Calculated properties

formula  symmetry  case  theory  ΔE_PBE vs. competing-phase mixture [meV/atom]
MnHf3N3  P4/mmm  compare: mixture  PBE against the same mixture  3
BaBeSi  P63/mmc  compare: mixture  PBE against the same mixture  134